Simulation summary

| Formula | System | Method | Remark | Result |
|---|---|---|---|---|
| amorphous Si36.36O45.45N18.18 | Ni at an interstitial site | hybrid DFT (HSE06) | this method missed its lab check in oxides; a learned potential made the glass; HSE06 spreads holes too much in silica; often inside a band | standard deviation over sites of the vertical level above valence band (charge +1 to +2) 0.36 eV |
| amorphous Si33.33O66.67 | Re on the Si site | hybrid DFT (HSE06) | this method missed its lab check; a learned potential made the glass; HSE06 spreads holes too much in silica; often inside a band | standard deviation over sites of the vertical level above valence band (charge +1 to +2) 0.15 eV |
| amorphous GeO2 | interstitial Ag | hybrid DFT (HSE06) | this method missed its lab check; a learned potential made the glass | standard deviation over sites of the vertical level above valence band (charge +2 to +1) 0.45 eV; standard deviation over sites of the vertical level above valence band (charge 0 to +1) 1.03 eV; standard deviation over sites of the vertical level above valence band (charge -1 to 0) 0.58 eV |